| crystal | symmetry | case | theory | proportion of states on the magnetic ions at the poorer edge of the DMFT band gap, defined as 0 if the gap is absent or set by a broad band [%] |
|---|---|---|---|---|
| Cr2AlC MAX phase | P63/mmc | double counting: fixed, bands: pbesol, kelvin: 600 | PBEsol+DMFT at 600 K with a fixed double counting | 0.00 |
| NiBaN | P4_2/mmc, No. 131 | double counting: following, bands: pbesol, kelvin: 600 | PBEsol+DMFT at 600 K | 0.00 |
| Y6Co13Cu5 | R-3m | double counting: fixed, bands: r2scan, kelvin: 600 | r2SCAN+DMFT at 600 K with a fixed double counting | 0.00 |
| Ni2ThGe2 | I4/mmm, No. 139 | - | PBEsol+DMFT at 600 K with a fixed double counting | 0.00 |